{"compound": "Mg2InPN4", "space_group": "Pmn21", "method": "r2SCAN, harmonic", "first phonon band gap edge ratio from r2SCAN (upper/lower, 1 when there is no gap)": 1.12, "r2SCAN ZPE [meV atom⁻¹]": 87.1, "vibrational contribution to the entropy at 298 K using the r²SCAN functional [J/(mol K)]": 113.6}
{"compound": "CoNiIrGa", "space_group": "No. 216", "method": "DFT-r2SCAN", "convex hull distance ΔE_hull [meV atom⁻¹]": 70, "atomization energy per atom [eV atom⁻¹]": 5.01, "total density of states (TDOS) at E_F [per eV per atom]": 0.49, "bare Sommerfeld coefficient [mJ/(mol K²)]": 4.60, "ρ [g cm⁻³]": 12.62, "SOC-corrected formation energy [eV atom⁻¹]": -0.167}
{"compound": "AuOCl", "space_group": "No. 148", "method": "DFT-r2SCAN", "phonon contribution to the entropy (T = 50 K) [J/(mol K)]": 12.3, "phonon contribution to the entropy (T = 100 K) [J/(mol K)]": 31.8, "phonon contribution to the entropy (T = 200 K) [J/(mol K)]": 62.1, "phonon contribution to the entropy (T = 298 K) [J/(mol K)]": 85.2, "phonon contribution to the entropy (T = 600 K) [J/(mol K)]": 132.0, "phonon contribution to the entropy (T = 1000 K) [J/(mol K)]": 169.2}
{"compound": "NiPd6Cu", "space_group": "No. 123", "method": "DFT-r2SCAN", "atomization energy per atom [eV atom⁻¹]": 4.16, "total density of states (TDOS) at E_F [per eV per atom]": 1.06, "bare Sommerfeld coefficient [mJ/(mol K²)]": 20.08, "ρ [g cm⁻³]": 11.2}
{"compound": "Hf10VSb5", "space_group": "No. 97", "method": "DFT-r2SCAN", "convex hull distance ΔE_hull [meV atom⁻¹]": 0.0, "atomization energy per atom [eV atom⁻¹]": 5.57, "total density of states (TDOS) at E_F [per eV per atom]": 0.66, "bare Sommerfeld coefficient [mJ/(mol K²)]": 25.1, "ρ [g cm⁻³]": 12.01, "SOC-corrected formation energy [eV atom⁻¹]": -0.506}
{"compound": "La2Rh3Ge", "space_group": "R-3m", "method": "PBEsol+DMFT", "Sommerfeld coefficient γ [mJ/(mol K²)]": 7.632}
{"compound": "WMoIrAg", "system": "(001)-oriented film, approximately 10 Å thick, indexed in the ordered unit cell, with Nb on the outermost Mo sites", "method": "PBEsol+DMFT", "Sommerfeld coefficient γ [mJ/(mol K²)]": 8.244}
{"compound": "Ni2In3Sn", "space_group": "No. 42", "method": "PBEsol+DMFT", "Sommerfeld coefficient γ [mJ/(mol K²)]": 7.530}
{"compound": "Sr4Ca4Mn7FeO24", "space_group": "Cm", "method": "r2SCAN+U", "convex hull distance ΔE_hull [meV atom⁻¹]": 43, "total density of states (TDOS) at E_F [per eV per atom]": 0.05, "bare Sommerfeld coefficient [mJ/(mol K²)]": 4.4, "ρ [g cm⁻³]": 5.16}
{"compound": "BaN2F", "space_group": "No. 59", "method": "DFT-r2SCAN", "convex hull distance ΔE_hull [meV atom⁻¹]": 68, "atomization energy per atom [eV atom⁻¹]": 4.88, "total density of states (TDOS) at E_F [per eV per atom]": 0.05, "bare Sommerfeld coefficient [mJ/(mol K²)]": 0.44, "ρ [g cm⁻³]": 4.44}
{"compound": "(110) MoRh3Zn2 surface", "space_group": "No. 123", "system": "4.0 Å thick", "method": "PBEsol+DMFT", "Sommerfeld coefficient γ [mJ/(mol K²)]": 15.006}
{"compound": "BaCa4Cu2N4", "space_group": "No. 130", "method": "DFT-r2SCAN", "phonon contribution to the entropy (T = 50 K) [J/(mol K)]": 24, "phonon contribution to the entropy (T = 100 K) [J/(mol K)]": 82, "phonon contribution to the entropy (T = 200 K) [J/(mol K)]": 196, "phonon contribution to the entropy (T = 298 K) [J/(mol K)]": 284, "phonon contribution to the entropy (T = 600 K) [J/(mol K)]": 459, "phonon contribution to the entropy (T = 1000 K) [J/(mol K)]": 595}
{"compound": "amorphous Si–Te–Se (12 at.% Si, 49 at.% Te and 39 at.% Se)", "method": "r2SCAN+rVV10", "remark": "a learned potential made the glass", "vibrational entropy at 300 K [k_B per atom]": 5.40, "zero-point energy [meV atom⁻¹]": 25.5}
{"compound": "Ba2MgIn", "space_group": "No. 44", "method": "DFT-r2SCAN", "convex hull distance ΔE_hull [meV atom⁻¹]": 73, "atomization energy per atom [eV atom⁻¹]": 2.35, "total density of states (TDOS) at E_F [per eV per atom]": 0.52, "bare Sommerfeld coefficient [mJ/(mol K²)]": 4.92, "ρ [g cm⁻³]": 4.41}
{"compound": "SrNi4Sb12", "space_group": "No. 204", "method": "DFT-r2SCAN", "convex hull distance ΔE_hull [meV atom⁻¹]": 51, "atomization energy per atom [eV atom⁻¹]": 3.22, "total density of states (TDOS) at E_F [per eV per atom]": 0.66, "bare Sommerfeld coefficient [mJ/(mol K²)]": 26.4, "ρ [g cm⁻³]": 7.39, "SOC-corrected formation energy [eV atom⁻¹]": -0.224}
{"compound": "SrSnNbN3", "space_group": "Pbcn", "method": "PET-MAD, harmonic, on a structure that the potential relaxed and DFT didn't", "upper-to-lower edge frequency ratio of the lowest phonon band gap (machine-learning potential, 1 if no gap)": 1.06, "zero-point vibrational energy (ZPVE) from a machine-learning interatomic potential [meV atom⁻¹]": 57.7, "vibrational entropy at 298 K from a machine-learning potential [J/(mol K)]": 145.8}
{"compound": "K2ZrGe2O7", "space_group": "No. 15", "method": "DFT-r2SCAN", "isochoric molar heat capacity at 50 K [J/(mol K)]": 49, "isochoric molar heat capacity at 100 K [J/(mol K)]": 116, "isochoric molar heat capacity at 200 K [J/(mol K)]": 192, "isochoric molar heat capacity at 298 K [J/(mol K)]": 232, "isochoric molar heat capacity at 600 K [J/(mol K)]": 276, "isochoric molar heat capacity at 1000 K [J/(mol K)]": 290}
{"compound": "CaPtSn4", "space_group": "P21/m", "method": "DFT-r2SCAN", "convex hull distance ΔE_hull [meV atom⁻¹]": 106, "atomization energy per atom [eV atom⁻¹]": 3.88, "total density of states (TDOS) at E_F [per eV per atom]": 0.37, "bare Sommerfeld coefficient [mJ/(mol K²)]": 5.28, "ρ [g cm⁻³]": 7.90, "SOC-corrected formation energy [eV atom⁻¹]": -0.404}
{"compound": "ScTiNb", "space_group": "No. 129", "method": "DFT-r2SCAN", "convex hull distance ΔE_hull [meV atom⁻¹]": 62, "atomization energy per atom [eV atom⁻¹]": 4.99, "total density of states (TDOS) at E_F [per eV per atom]": 0.87, "bare Sommerfeld coefficient [mJ/(mol K²)]": 6.18, "ρ [g cm⁻³]": 5.06}
{"compound": "Mo2Co3Ir3", "space_group": "No. 187", "method": "DFT-r2SCAN", "convex hull distance ΔE_hull [meV atom⁻¹]": 73, "atomization energy per atom [eV atom⁻¹]": 6.00, "total density of states (TDOS) at E_F [per eV per atom]": 0.44, "bare Sommerfeld coefficient [mJ/(mol K²)]": 8.24, "ρ [g cm⁻³]": 14.8, "SOC-corrected formation energy [eV atom⁻¹]": -0.150}
{"compound": "Sr2LaInO", "space_group": "No. 123", "method": "r2SCAN+rVV10", "convex hull distance ΔE_hull [meV atom⁻¹]": 3, "atomization energy per atom [eV atom⁻¹]": 4.26, "total density of states (TDOS) at E_F [per eV per atom]": 0.15, "bare Sommerfeld coefficient [mJ/(mol K²)]": 1.75, "ρ [g cm⁻³]": 5.48}
{"compound": "TiB", "space_group": "No. 62", "method": "DFT-r2SCAN", "average linear CTE at 300 K [ppm/°C]": 5.777, "Grüneisen parameter at 300 K": 1.327, "C_P(T = 300 K) [J/(mol K)]": 36.08, "entropy (298.15 K) [J/(mol K)]": 27.48, "measured": "linear thermal expansion coefficient = 8.6 10⁻⁶/K, standard entropy = 24.24 J/(mol K) (298 K)"}
{"compound": "Y2In3Ge3", "space_group": "No. 47", "method": "DFT-r2SCAN", "convex hull distance ΔE_hull [meV atom⁻¹]": 80, "atomization energy per atom [eV atom⁻¹]": 3.83, "total density of states (TDOS) at E_F [per eV per atom]": 0.44, "bare Sommerfeld coefficient [mJ/(mol K²)]": 8.32, "ρ [g cm⁻³]": 6.91}
{"compound": "Co2AlSi2", "space_group": "P-3m1", "system": "-3% biaxial strain in the (0001) plane, other dimensions held", "method": "PBEsol+DMFT", "Sommerfeld coefficient γ [mJ/(mol K²)]": 3.435}